Calculated properties

HSE06 run on m-HfO2, nearest-neighbor Ba_Hf–Ba_Hf pair finished: binding energy E_b (Ba_Hf^2- + Ba_Hf^2- ⇌ (Ba_Hf-Ba_Hf)^4-, positive if bound) = 0.31 eV
PBE0 run on rhombohedral LaAlO3 in R-3c, nearest-neighbor N_O–Ca_La pair (remark: the host may rearrange around Ca_La–N_O(+1); the host may rearrange around N_O(+2)) finished: binding energy E_b (Ca_La^- + N_O^2+ ⇌ (Ca_La-N_O)^+, positive if bound) = 0.85 eV